First-principles data

revPBE predicts that indium bismuthide (InBi) in P6₃/mmc, hexagonal has a unit cell volume (4 atoms) of 129.5 Å³.
r²SCAN gives PtCuZnGa in F-43m a unit cell volume of 219.7 Å³ and a number of atoms in the cell of 16.
r²SCAN predicts that Ra₂AcNbO₆ in C2/m, monoclinic has a unit cell volume of 347.2 Å³, a number of atoms in the cell of 20 and a volume per atom of 17.36 Å³.
r²SCAN gives ScHf₂Rh in Immm, orthorhombic a unit cell volume of 159.1 Å³ and a number of formula units Z of 2.
GGA-PBEsol predicts that Ti₅Ni₃Pd₃Al in Imm2, orthorhombic has a unit cell volume (Z = 2) of 333.2 Å³.
r²SCAN gives Pb₄SSe₂Te in R3m, rhombohedral a unit cell volume (hexagonal axes, 24 atoms) of 934.4 Å³ and a volume per atom of 38.93 Å³.
BEEF-vdW predicts that alpha-beryllium sulfate has a unit cell volume of 145.2 Å³, a number of atoms in the cell of 12 and a volume per atom of 12.10 Å³.
GGA-PBEsol predicts that CuAuBrI in Pmm2 has a unit cell volume of 108.4 Å³ and a number of atoms in the cell of 4.
PET-OMat-S (machine-learned potential) predicts that GaAlAsP in Cm, monoclinic has a unit cell volume (24 atoms) of 532.8 Å³.
MACE-MPA-0 (machine-learned potential) predicts that TiNi₂B₄ in Immm, orthorhombic has a unit cell volume (Z = 2) of 114.8 Å³.
r2SCANh gives rubidium tantalate (RbTaO₃) in R3m, rhombohedral a unit cell volume (hexagonal axes) of 197.6 Å³, a number of atoms in the cell of 15 and a volume per atom of 13.17 Å³.
HSEsol predicts that ZnBeSe2 in Pmc21 has a unit cell volume (32 atoms) of 621.8 Å³ and a volume per atom of 19.43 Å³.
r2SCAN+rVV10 gives LiSbSe₂ in Fd3̄m, cubic a unit cell volume of 1460 Å³ and a number of atoms in the cell of 64.
GGA-PBEsol gives tin dioxide (SnO₂) in Pnma, orthorhombic a unit cell volume of 140.8 Å³ and a number of atoms in the cell of 12.
r2SCAN+rVV10 predicts that PdIBr₄ in P1̄, triclinic has a unit cell volume of 396.1 Å³ and a number of formula units Z of 2.
r²SCAN predicts that LaY₂Ru in Pnma, orthorhombic has a unit cell volume of 453.9 Å³, a number of atoms in the cell of 16 and a volume per atom of 28.37 Å³.